Simulation summary

compound & space group & functional & result \\
\hline
Cs₂PaBr₅Cl & I4mm & r2SCAN+rVV10 & total spin moment per formula unit 1.00 μB \\
Ca₂HIO₆ & P1 & DFT-r2SCAN & net moment 0.00 μB/formula unit \\